tetragonal Cd₅STe₄ in I4/mmm, #139
functional: vdW-DF-C09
cell volume: 521.6 Å³
number of formula units Z: 2
volume per atom: 26.08 Å³

trigonal Zn₂SSe in P3m1, #156
functional: PBEsol+D3(BJ)
unit cell volume: 80.63 Å³
number of formula units Z: 1
volume per atom: 20.16 Å³

tetragonal intermetallic WNi₄Al₃ in I4/mmm, #139
functional: r²SCAN+rVV10
volume of the unit cell: 195.7 Å³
number of formula units Z: 2

monoclinic MgAsS₃ in C2/m, #12
functional: DFT-r2SCAN
unit cell volume (Z = 4): 455.4 Å³
volume per atom: 22.77 Å³